Simulation summary

Within r2SCAN, rhombohedral Ir<sub>2</sub>MnGa [R-3m] is found to have a volume of the unit cell (hexagonal axes) of 169.6 Å³ and a number of atoms in the cell of 12.
Within PBEsol+D3(BJ), tetragonal CaZnCl<sub>4</sub> [I4<sub>1</sub>/a] is found to have a conventional cell volume (Z = 4) of 527.3 Å³.
La3CdMn4O12 [R-3c] was studied in r2SCAN+U, where its unit cell volume (hexagonal axes) equals 1399 Å³, its number of formula units Z equals 6 and its volume per atom equals 11.66 Å³.
Ca2Zr2Se3Te3 [Amm2] was studied in PET-OMat-S (machine-learned potential), where its cell volume V equals 651.7 Å³ and its number of formula units Z equals 2.
Within r2SCAN+rVV10, orthorhombic BaHfSe<sub>3</sub> [Pnma] is found to have a unit cell volume (20 atoms) of 541.0 Å³.
tetragonal K<sub>2</sub>BrI [P4/mmm] was studied in PBEsol, where its unit cell volume equals 158.1 Å³ and its number of formula units Z equals 1.
Within PBE0, AgAlSiO4 [P63] is found to have a cell volume V (Z = 8) of 749.8 Å³ and a volume per atom of 13.39 Å³.
cubic V<sub>6</sub>RhSi [Pm-3] was studied in r2SCAN, where its cell volume V (8 atoms) equals 104.6 Å³.
orthorhombic Zn<sub>2</sub>SnGeN<sub>4</sub> [Pna2<sub>1</sub>] was studied in r2SCAN+rVV10, where its cell volume V equals 392.6 Å³ and its number of atoms in the cell equals 32.
rhombohedral Zn<sub>4</sub>HgSTe<sub>4</sub> [R3m] was studied in MS0, where its volume of the conventional unit cell (hexagonal axes) equals 828.5 Å³, its number of formula units Z equals 3 and its volume per atom equals 27.62 Å³.
C14H10ClNO2 [Cc] was studied in r2SCAN+rVV10, where its unit cell volume (Z = 4) equals 1170 Å³.
Within r2SCAN, rhombohedral CeBN<sub>2</sub> [R-3c] is found to have a cell volume (hexagonal axes, 72 atoms) of 905.8 Å³.
tetragonal MgZnTe<sub>2</sub> [P-4m2] was studied in PBE+D3(BJ), where its unit cell volume (4 atoms) equals 124.2 Å³.
Within PBE, orthorhombic BiSbSeTe<sub>2</sub> [Imm2] is found to have a conventional cell volume of 628.1 Å³ and a number of formula units Z of 4.
GdRu2Si2 [I4/mmm] was studied in MACE-MPA-0 (machine-learned potential), where its conventional cell volume equals 171.0 Å³, its number of atoms in the cell equals 10 and its volume per atom equals 17.10 Å³.
cubic SiO<sub>2</sub> [P2<sub>1</sub>3] was studied in revPBE, where its volume of the unit cell (24 atoms) equals 386.5 Å³.